crystal, space group, system, functional, surface electron affinity [eV]
CsNH2SO3, P21/c, "(001) surface, ending in half a plane of H over HO, from the bulk band edges", HSE06 hybrid DFT, -0.02
Mg2Zn3SSe4 (11-20), R3m, 4.0 Å thick, EV93, 2.93